DFT results

orthorhombic HgZn4STe4 (F222, orthorhombic) / GGA-PBEsol / cell volume V: 1089 Å³ / number of atoms in the cell: 40
rhombohedral NbSeS (R-3m, rhombohedral) / rev-vdW-DF2 / unit cell volume (hexagonal axes): 739.9 Å³ / number of formula units Z: 12 / volume per atom: 20.55 Å³
orthorhombic TaV3CN (Imm2, orthorhombic) / r²SCAN+SOC / conventional cell volume (Z = 2): 141.5 Å³ / volume per atom: 11.79 Å³
monoclinic BaCaAl4O8 (Pm, monoclinic) / SevenNet-0+D3(BJ) (machine-learned potential) / unit cell volume: 159.3 Å³ / number of formula units Z: 1
trigonal InAlN2 (P3m1, trigonal) / PET-OMat-S (machine-learned potential) / unit cell volume (4 atoms): 53.00 Å³
cubic Cs2NaGaF6 (Fm-3m, cubic) / r²SCAN / unit-cell volume: 653.2 Å³ / number of formula units Z: 4
Ca2V2Ni11Pd (I4/mmm) / PET-OMAD-S (machine-learned potential) / unit cell volume: 395.3 Å³ / number of atoms in the cell: 32
y-YDS / SevenNet-0 (machine-learned potential) / unit cell volume (22 atoms): 292.5 Å³
cubic IrSbTe (P2_13, cubic) / r²SCAN+rVV10 / volume of the conventional unit cell: 265.9 Å³ / number of formula units Z: 4
orthorhombic YNiGa (Pnma, orthorhombic) / SevenNet-0 (machine-learned potential) / unit-cell volume (Z = 4): 217.3 Å³
tetragonal ScMgTi (P4/nmm, tetragonal) / r²SCAN / unit-cell volume: 128.8 Å³ / number of atoms in the cell: 6
tetragonal CaNiSiGe2 (I4mm, tetragonal) / r²SCAN / unit cell volume (Z = 2): 173.6 Å³ / volume per atom: 17.36 Å³
LiAuF4 (C2/m) / GGA-PBEsol / volume of the conventional unit cell: 157.8 Å³ / number of atoms in the cell: 12
Tl4Cl3Br (Pmmm) / GGA-PBE / cell volume: 247.2 Å³ / number of formula units Z: 1
CoGa3 (P42/mnm) / rev-vdW-DF2 / cell volume (Z = 4): 250.6 Å³
trigonal Y3Al2BN6 (P3m1, trigonal) / r²SCAN / unit-cell volume: 163.4 Å³ / number of formula units Z: 1